DFT results

Calculations on Nb₂Ru₆B in #225 with PET-OMat-S (machine-learned potential) yield a cell volume (Z = 4) of 502.9 Å³. Calculations on NbW₃S₃Se₅ in #156 with r²SCAN+D3(BJ) yield a unit cell volume of 238.0 Å³ and a number of atoms in the cell of 12. Calculations on BaTi₈S₁₆ in #164 with r²SCAN+rVV10 yield a unit-cell volume (25 atoms) of 541.2 Å³. Calculations on KBe2BO3Br2 in R32 with r2SCAN yield a unit-cell volume (hexagonal axes) of 483.4 Å³ and a number of formula units Z of 3.